Q: What does r2SCAN + SOC give for electron transport in Ag<sub>5</sub>LaF<sub>8</sub> in No. 119?
A: The Seebeck coefficient at 600 K and a carrier concentration of 1e+18 cm⁻³ is -509 uV/K, the Seebeck coefficient at 600 K and a carrier concentration of 1e+19 cm⁻³ is -313 uV/K and the Seebeck coefficient at 600 K and a carrier concentration of 1e+20 cm⁻³ is -135 uV/K.

Task: estimate the r2SCAN+rVV10 result for HgSi<sub>8</sub>S in No. 160.
Answer: theoretical density 3.63 g/cm^3, signed distance to the hull of all other phases (positive above) 51 meV/atom and cohesive energy per atom 4.30 eV per atom

Task: estimate the r2SCAN+rVV10 result for the rhombohedral MgAl<sub>2</sub>Se<sub>4</sub> (0001)/cubic CdTe (110) interface.
Answer: work of interfacial separation 0.15 J m-2, d<sub>min</sub> (film–substrate) 3.68 Å and interfacial dipole shift -0.10 eV

Q: What does DFT-r2SCAN give for InSc<sub>4</sub>C<sub>2</sub>S in No. 187?
A: The ΔE<sub>f</sub> is -1.11 eV per atom.

Task: estimate the BEEF-vdW result for Sn<sub>6</sub>Ru<sub>5</sub>Co in No. 12 (remark: doubtful).
Answer: cell volume per atom 20.0 Å3/atom

Q: What does r2SCAN+U give for NpRb<sub>2</sub>I<sub>4</sub>Br<sub>2</sub> in No. 12?
A: The cell volume per atom is 43.5 Å3/atom.

Task: estimate the r2SCAN+rVV10 result for Mo<sub>2</sub>AgAsS<sub>3</sub> in No. 6.
Answer: theoretical density 5.53 g/cm^3, signed distance to the hull of all other phases (positive above) 92 meV/atom and cohesive energy per atom 4.53 eV per atom

Task: estimate the DFT-r2SCAN result for the (11-20) surface of Ba4PdCuZn2 in P-6m2 (11.2 Å film).
Answer: mean nearest-neighbour distance 2.896 Å, slab thickness d between the centres of the outermost atoms 9.193 Å and shortest interatomic distance 2.453 Å